Computed values

VMn2Al [#225] by SevenNet-0 (machine-learned potential) → unit cell volume (Z = 4) 197.1 Å³
LiRh [#221] by PBE → unit-cell volume 24.76 Å³, number of formula units Z 1
Lu3Au3Sb4 [#220] by r2SCAN+rVV10 → unit cell volume (Z = 4) 925.2 Å³
Mg6In2C [#123] by r²SCAN → unit cell volume (9 atoms) 178.6 Å³, volume per atom 19.84 Å³
Fe5PtPd4 [#123] by r²SCAN → volume of the unit cell 137.5 Å³, number of formula units Z 1
Ba4Sb2N [I4/mmm] by r2SCAN+rVV10 → conventional cell volume 508.3 Å³, number of atoms in the cell 14, volume per atom 36.31 Å³
ordered AgI0.5Br0.5 [#123] by PBE+D3 → unit cell volume (4 atoms) 104.7 Å³
NaNdO2 [I41/amd] by PBE → cell volume (Z = 4) 247.8 Å³
TiMoCo4Ag2 [#115] by LDA → unit cell volume (8 atoms) 98.99 Å³
M'-type lutetium tantalate by PBEsol → volume of the unit cell (Z = 2) 141.6 Å³
SrTiO3 (STO) [#99] by PBEsol → conventional cell volume 59.01 Å³, number of atoms in the cell 5
Al9In3S14 [Pm] by PBEsol → unit cell volume (26 atoms) 501.3 Å³
NaCuF2 [#194] by vdW-DF → unit cell volume 103.7 Å³, number of atoms in the cell 8
Ta2MoNi [P4/mmm] by PBEsol → unit-cell volume 60.96 Å³, number of atoms in the cell 4
RbScZnCl6 [#149] by HSE06 → conventional cell volume (Z = 1) 269.5 Å³
Mg8B12O25Te [#215] by r²SCAN → unit cell volume 450.8 Å³, number of formula units Z 1